According to BEEF-vdW, HfB₂O₅ (P2₁/c) has a conventional cell volume of 279.0 Å³, a number of atoms in the cell of 32 and a volume per atom of 8.720 Å³.
At the DFT (r2SCAN) level, Zr₂TiGa₂ (P4/mbm) shows a conventional cell volume (10 atoms) of 190.1 Å³.